Calculated properties

| compound | space group | functional | speed of sound (longitudinal, polycrystalline) [km s⁻¹] | v_t (polycrystal) [km s⁻¹] | Debye temperature Θ_D from the average sound velocity [K] |
|---|---|---|---|---|---|
| BrCl5Rb2Te | Cm | DFT (PBEsol) | 2.171 | 1.079 | 115.0 |
| N2PTl | Fd-3m | PET-MAD-S 1.6 (machine-learned potential) | 6.408 | 3.585 | 503.1 |
| BaHLuTe2 | P4/mmm | hybrid DFT (HSE06) | 3.584 | 2.056 | 218.7 |
| Mg3CdAs8 | C222 | DFT (r2SCAN) | 4.001 | 2.156 | 246.8 |